Calculated properties

Nd2MgRuO6 (P21/c); DFT-r2SCAN; bulk modulus K 168 GPa
NiAuIn (Imma); DFT-r2SCAN; bulk modulus K 114 GPa
ZnGa2Te2Se2 (#5); r2SCAN+rVV10; bulk modulus K 42 GPa
HgBe4S5 (#119); DFT-HSE06; bulk modulus K 89 GPa
ScFeRh2 (#225); DFT-r2SCAN; bulk modulus K 175 GPa
Ni4Ga3Si (#146); DFT-r2SCAN; bulk modulus K 174 GPa
Ta2BP (#194); DFT-r2SCAN; bulk modulus K 232 GPa
MnCrAsO6 (#102); r2SCAN+U; bulk modulus K 242 GPa
Sc3AsSe2 (C2/c); DFT-r2SCAN; bulk modulus K 87 GPa
CuSiP2 (#122); PET-MAD-S 1.6 (machine-learned potential); bulk modulus K 93 GPa
Ca4Cd3ZnHf8O24 (#26); DFT-r2SCAN; bulk modulus K 178 GPa
La4Cu4O4SeS3 (#99); DFT-r2SCAN; bulk modulus K 88 GPa